DFT results

Calculations on monoclinic Pt2RhTe6 (space group #12) with r2SCAN+rVV10 yield a plasma frequency of 2.41 eV, a rms Fermi velocity of 4.00 ×10⁵ m/s, a resistivity times mean free path of 38.8 ×10⁻¹⁶ Ω m², a lowest plasma frequency of 2.02 eV, a highest plasma frequency of 2.85 eV and a resistivity times mean free path along best axis of 30.7 ×10⁻¹⁶ Ω m². With r²SCAN, we obtain for Sc2InGa (space group P4/mmm) a plasma frequency of 3.79 eV, a rms Fermi velocity of 4.27 ×10⁵ m/s, a resistivity times mean free path of 16.2 ×10⁻¹⁶ Ω m², a lowest plasma frequency of 3.60 eV, a highest plasma frequency of 3.88 eV and a resistivity times mean free path along best axis of 15.0 ×10⁻¹⁶ Ω m². Calculations on hexagonal Hf3Co2Zn3 (space group #189) with r²SCAN yield a plasma frequency of 3.37 eV, a rms Fermi velocity of 3.28 ×10⁵ m/s, a resistivity times mean free path of 15.6 ×10⁻¹⁶ Ω m², a lowest plasma frequency of 3.04 eV, a highest plasma frequency of 3.94 eV and a resistivity times mean free path along best axis of 13.2 ×10⁻¹⁶ Ω m². With r²SCAN, we obtain for orthorhombic Y4NiPd3 (space group #25) a plasma frequency of 4.22 eV, a rms Fermi velocity of 4.83 ×10⁵ m/s, a resistivity times mean free path of 14.3 ×10⁻¹⁶ Ω m², a lowest plasma frequency of 2.92 eV, a highest plasma frequency of 5.04 eV and a resistivity times mean free path along best axis of 10.2 ×10⁻¹⁶ Ω m².